Computed values

r2SCAN+rVV10 gives Se3SiTe4Y8 [R-3m] (remark: metallic, and in good metals electrons carry most of the heat) a bulk over shear modulus of 1.70, a longitudinal sound speed of 4.71 km/s, a transverse sound speed of 2.70 km/s, a mean sound speed of 3.00 km/s, a Debye temperature of 300 K and a minimum lattice thermal conductivity of 0.63 W/(m K).
r2SCAN predicts that SnThZr2 [Cmcm] has a mean Bader basin volume (Th) of 28.9 Å³, a mean Bader basin volume (Zr) of 21.5 Å³ and a mean Bader basin volume (Sn) of 34.5 Å³.
r2SCAN+rVV10 predicts that a-In22.4Ga12.9Si3.9O60.8 (remark: a learned potential made the glass) has a harmonic heat capacity (100 K) of 0.182 J/(g K), a harmonic heat capacity (150 K) of 0.264 J/(g K), a harmonic heat capacity (200 K) of 0.328 J/(g K), a harmonic heat capacity (250 K) of 0.376 J/(g K), a harmonic heat capacity (300 K) of 0.412 J/(g K) and a harmonic heat capacity (400 K) of 0.459 J/(g K).
LDA predicts that CCr2Ga2Y [P4/mmm] has a volume of 13.7 Å³ per atom.
EAM (force field) gives CoPd4Ni2Fe [P4mm] a bulk modulus of 169 GPa.
r2SCAN with spin–orbit coupling gives Ba2PSbSn [P21/m] (remark: The undoped crystal's own electrons and holes change the coefficient by 10 μV/K or more up to 10¹⁹ per cm³ at 300 K, up to 10²⁰ at 600 K and up to 10²⁰ at 900 K, and the second set's often at heavier doping and lower temperature too. Those values, of which some even have their sign reversed, hang on the gap, and on giving electrons and holes the same relaxation time. r2SCAN usually makes a gap too narrow. HSE06 gives these bands a gap of 0.23 eV) a undoped Seebeck coefficient (300 K) of -107 μV/K, a undoped Seebeck coefficient (600 K) of -86 μV/K and a undoped Seebeck coefficient (900 K) of -86 μV/K.
r2SCAN gives BaCa19 [P4/mmm] a states at the Fermi level of 1.26 per eV per atom.
r2SCAN+rVV10 gives LaZrSb [I4/mmm] a resistivity times mean free path along worst axis of 107 ×10⁻¹⁶ Ω m².
HSE06+D3 predicts that AlSBr [Pmn21] has a lowest optical phonon at the zone centre (negative if imaginary) of 43.95 cm⁻¹.
r2SCAN+U gives a randomly substituted solid solution of CaV0.625Ti0.375O3 [Pnma] a mixing energy of 3.8 meV/atom, an interaction parameter of 0.082 eV per shared site, a density of 4.19 g/cm³ and a volume above Vegard's law of 0.1 %.
vdW-DF2 gives Ti2MoC2Si [P3m1] a density of states within about 0.4 eV of the Fermi level of 0.484 states/eV per atom.
r2SCAN+rVV10 gives S2Ta [R-3m] an electrons per atom (filled shells, Ta 5d) of 3.8, an electrons per atom (filled shells, S 3p) of 4.4 and a band centre from the Fermi level (filled shells, S 3p) of -4.13 eV.
r2SCAN gives the (21-30) surface of stillwellite-type BBaO5P (top layer O (out of BO2), then BaPO2 (out of Ba2BP2O2), O, a half layer of O, BaP, BO (out of BO2), O, 2 O (out of 3 O), O, BO2, BaBPO2 (out of Ba2BP2O2), O, a half layer of O and BaP, from the bulk band edges) a surface ionization energy of 7.21 eV.
r2SCAN predicts that the (21-30) surface of hexagonal C40 Si2Ti has a surface energy of 1.92 J/m².
r2SCAN+rVV10 predicts that Fr2MoO2S2 [C2/c] has a field gradient Vzz (Fr) of 7.24 ×10²¹ V/m², a field gradient's asymmetry (Fr) of 0.59, a field gradient Vzz (Mo) of 3.28 ×10²¹ V/m², a field gradient's asymmetry (Mo) of 0.99, a quadrupole coupling size (Mo) of 1.74 MHz and a highest NQR line (Mo) of 0.462 MHz.
r2SCAN with HSE06 band edges predicts that a Mg dopant on a Ga site in AlGaO3 [Pna21] (Wyckoff position 4a (0.18, 0.84, 0.19)) (remark: further charges may be stable) has a transition level above valence band (0/-1) of 1.77 eV and a transition level below conduction band (0/-1) of 3.51 eV.
HSE06 gives a slab model of the (11-20) surface of AsBaPd (≈9 Å thick, Pd → Co substitution at the outermost Pd sites) a net moment of 0.40 μB per atom.
r2SCAN+rVV10 predicts that GaP3Sr3 [Cmce] has a rms displacement along one axis at 298 K (Sr) of 0.101 Å, a rms displacement along one axis at 298 K (Ga) of 0.090 Å and a rms displacement along one axis at 298 K (P) of 0.097 Å.
r2SCAN+rVV10 gives Cs2I6LiRu [P-3m1] a net moment of 0.00 μB per atom.
r2SCAN+U gives the (001) surface of BaCrF4 [I4/mcm] (top layer a half layer of Cr, then 2 F) an outer atoms move out from slab middle (Cr) of -0.96 Å.
r2SCAN predicts that alpha-O7Sr2V2 [P-1] has a highest polar longitudinal frequency of 970 cm-1.
HSE06 predicts that a randomly substituted solid solution of PbSe0.489S0.511 [Fm-3m] has a theoretical band gap of 0.77 eV.
r2SCAN predicts that Cs3F7Sn [P4/mbm] has a mean Bader basin volume (Cs) of 35.5 Å³, a mean Bader basin volume (Sn) of 9.2 Å³ and a mean Bader basin volume (F) of 16.7 Å³.
r2SCAN gives B2Mo3 [Immm] a states at the Fermi level per eV per atom of its element (Mo 4d) of 0.73 and a states at the Fermi level per eV per atom of its element (B 2p) of 0.080.